UNpN₄ (R-3m, no. 166) by r2SCAN => magnetic moment 0.2 μ_B/atom
Pr2Mo4O15 (P-1) by r2SCAN (remark: 4f moments left out) => magnetic moment 0.0 μ_B/atom
KRhTe₂ (R-3m, no. 166) by r2SCANh => magnetic moment 0.0 μ_B/atom
C6H6CoN8O4 (C2/c) by r2SCAN+rVV10 => magnetic moment 0.1 μ_B/atom
Ga2SbAs (I-42d) by r2SCAN+rVV10 => magnetic moment 0.0 μ_B/atom
Mn₂IrCo₂PdGa₂ (P-4m2, no. 115) by LDA => magnetic moment 1.1 μ_B/atom
TaV2Se2S4 (P3m1) by r2SCAN+rVV10 => magnetic moment 0.1 μ_B/atom
MgB₂O₃F₂ (P2₁, no. 4) by r2SCAN => magnetic moment 0.0 μ_B/atom
Ba₂₃Sr₈VO₃₂ (P4/mmm, no. 123) by r2SCAN0 (remark: the magnetic order is undecided) => magnetic moment 0.0 μ_B/atom
Ba₂La₄Al₃Ti₂WO₁₈ (P1, no. 1) by HSE06 (remark: the magnetic order is undecided) => magnetic moment 0.0 μ_B/atom
Cu₂CdSiTe₄ (Pmn2₁, no. 31) by r2SCAN+rVV10 => magnetic moment 0.0 μ_B/atom
SrMg₁₄VO₁₆ (Pmmm, no. 47) by r2SCAN+U => magnetic moment 0.0 μ_B/atom